Computed values

r2SCAN meta-GGA gives Ga1 La1 Mg1 O4 (Pnma, No. 62) a volume of the conventional unit cell (Z = 4) of 386.1 Å³. r2SCAN+rVV10 predicts that In1 Pb4 Te5 (C2/m, No. 12) has a unit-cell volume of 666.0 Å³ and a number of atoms in the cell of 20. r2SCAN meta-GGA predicts that Ga3 Pt2 Zn1 (Pmc2$_{1}$, No. 26) has a conventional cell volume (12 atoms) of 185.5 Å³. DFT (PBE) predicts that Ge1 Mg2 O6 Sn1 (R3, No. 146) has a unit cell volume (hexagonal axes) of 323.5 Å³ and a number of formula units Z of 3. r2SCAN meta-GGA gives Ag1 Ca2 Si1 (C2/m, No. 12) a unit cell volume (Z = 4) of 409.8 Å³. HSE06+D3 predicts that Th3P4-type La$_{3}$Te$_{4}$ has a cell volume V (28 atoms) of 843.1 Å³. r2SCAN meta-GGA gives CaTa2O6 (P2/c) a unit cell volume of 234.0 Å³ and a number of formula units Z of 2. BEEF-vdW gives C1 Ge12 Si3 (P3m1, No. 156) a volume of the unit cell (Z = 1) of 351.6 Å³. DFT (PBE) gives Co2 Ge1 Si1 (P4/mmm, No. 123) a volume of the conventional unit cell of 47.04 Å³ and a number of formula units Z of 1. r2SCAN meta-GGA predicts that Be1 P4 Si2 Zn1 (Fmm2, No. 42) has a volume of the conventional unit cell (32 atoms) of 564.8 Å³ and a volume per atom of 17.65 Å³. r2SCAN meta-GGA predicts that Co2 Cu1 Hf3 Sn3 (P3m1, No. 156) has a volume of the conventional unit cell of 171.0 Å³, a number of formula units Z of 1 and a volume per atom of 19.00 Å³. HSE06+D3(BJ) predicts that Ag2 Cl6 Te1 (R-3, No. 148) has a volume of the conventional unit cell (hexagonal axes) of 664.9 Å³ and a number of formula units Z of 3. r2SCAN meta-GGA gives As1 B1 O3 (P2$_{1}$3, No. 198) a cell volume (20 atoms) of 448.6 Å³. BEEF-vdW predicts that HgTl2PbBr4 (C2/m) has a unit cell volume (Z = 2) of 643.2 Å³ and a volume per atom of 40.20 Å³. r2SCAN meta-GGA predicts that lutecium (P6$_{3}$/mmc, No. 194) has a cell volume of 58.58 Å³ and a number of atoms in the cell of 2. MACE-MPA-0+D3(BJ) (machine-learned potential) gives C1 O2 Si2 (I-4m2, No. 119) (remark: doubtful: it relaxed to a cell whose proportions differ from the given one's by over 8%) a unit cell volume (Z = 2) of 118.2 Å³. rev-vdW-DF2 gives cubic perovskite strontium titanium trioxide a unit cell volume of 59.90 Å³, a number of atoms in the cell of 5 and a volume per atom of 11.98 Å³. r2SCAN+rVV10 gives Al1 Cu1 Li4 Se4 (P-1, No. 2) a cell volume V of 369.6 Å³, a number of formula units Z of 2 and a volume per atom of 18.48 Å³. r2SCAN+SOC gives Cd1 Cl3 Fr1 (Pm-3m, No. 221) a unit-cell volume of 147.5 Å³, a number of formula units Z of 1 and a volume per atom of 29.50 Å³. r2SCAN meta-GGA gives Ba2LaAg5Se6 (C2/m) a volume of the unit cell of 743.7 Å³, a number of formula units Z of 2 and a volume per atom of 26.56 Å³. r2SCAN meta-GGA gives Ge1 Ni1 Zn1 (F-43m, No. 216) a unit cell volume of 174.8 Å³ and a number of atoms in the cell of 12. DFT (PBEsol) predicts that KBeSb (P63/mmc) has a cell volume (6 atoms) of 160.6 Å³. SevenNet-l3i5 (machine-learned potential) gives Bi1 Nd2 O2 (I4/mmm, No. 139) a volume of the unit cell of 228.6 Å³, a number of atoms in the cell of 10 and a volume per atom of 22.86 Å³. MACE-MPA-0 (machine-learned potential) predicts that TiGe (Cmcm) has a unit cell volume (8 atoms) of 128.3 Å³ and a volume per atom of 16.04 Å³. DFT-LDA gives Ag1 Ga1 Sc1 (Imm2, No. 44) a volume of the unit cell of 209.3 Å³ and a number of atoms in the cell of 12. r2SCAN meta-GGA predicts that Cu2 Se5 Sr2 Ti1 (C2/m, No. 12) has a unit cell volume of 458.9 Å³ and a number of formula units Z of 2. B3LYP predicts that Ca1 Ge3 Se4 (Cc, No. 9) has a unit cell volume (32 atoms) of 899.5 Å³ and a volume per atom of 28.11 Å³. MS1 predicts that Fr1 O4 Ta1 Tl2 (I-42m, No. 121) has a unit cell volume (16 atoms) of 375.6 Å³. r2SCAN meta-GGA gives VNi2Al3 (P4/mmm) a conventional cell volume (Z = 1) of 75.13 Å³ and a volume per atom of 12.52 Å³. MACE-MPA-0 (machine-learned potential) predicts that N4 Ti1 V1 W2 (Pmm2, No. 25) has a unit cell volume (Z = 1) of 76.44 Å³ and a volume per atom of 9.555 Å³. BEEF-vdW gives Fe5 Ge1 Ru1 Si2 Ti3 (Cm, No. 8) a unit-cell volume of 290.4 Å³ and a number of atoms in the cell of 24. r2SCAN meta-GGA predicts that Mg2Zr6N7H (Fm-3m) has a unit cell volume of 748.2 Å³ and a number of atoms in the cell of 64.